compound & symmetry & case & method & result \\
\hline
InTl₂Br₃ & R3̄c, #167 & - & HSE06 & calculated band gap 1.81 eV \\
Y3AsS3 & Cm & on the lattice of In3AsS3 & r²SCAN & onset of strong absorption (10 per μm) 2.299 eV; reflectance at 589 nm 25.75 %; refractive index at 589 nm 3.051; extinction coefficient at 589 nm 0.159; refractive index at 193 nm 1.757; extinction coefficient at 193 nm 1.652 \\
KLaSe2 & R-3m & - & r²SCAN+rVV10 & change of the mean refractive index with pressure 16.95 10⁻³ per GPa; largest stress-optic coefficient 13.85 per TPa; largest acousto-optic figure of merit for longitudinal sound 12.80 10⁻¹⁵ s³/kg; largest Brillouin figure n⁷p²/ρv 359 10⁻⁹ m² s/kg \\
C₄H₁₂O₃P₂ & C2/c, #15 & - & r²SCAN+rVV10 & highest phonon frequency 3162 cm-1; mean phonon frequency 1163 cm-1; Debye temperature of the mean phonon frequency 2231 K; widest phonon gap 1540 cm-1; zero point energy 216.3 meV/atom; isochoric specific heat at 298 K 1.25 J/(g K) \\